At the r2SCAN+rVV10 level, Sn4Sb3Se in Cmmm shows a DOS(EF) (with SOC) of 0.36 per eV per atom.
According to TM, Ni7Mn in Fm-3m has a N(E) within ~0.2 eV of EF of 1.028 states/eV per atom, a spin polarization ratio near the Fermi energy of -62.44 % and a highest spin moment of any atom of 3.298 Bohr magnetons.